First-principles data

formula; symmetry; functional; result
triclinic Ba4Si2Te5Se3; No. 1; r2SCAN+rVV10; "unit-cell volume 481.5 Å³; number of atoms in the cell 14"
Nd6C5O6; P-1; DFT-r2SCAN; cell volume V (17 atoms) 279.3 Å³
rhombohedral Ni2CuSn4; No. 166; PET-OMat-S (machine-learned potential); volume of the conventional unit cell (hexagonal axes, Z = 3) 403.3 Å³
Ca3ZnSn2; P4/mmm; r2SCAN+SOC; "conventional cell volume 161.0 Å³; number of formula units Z 1"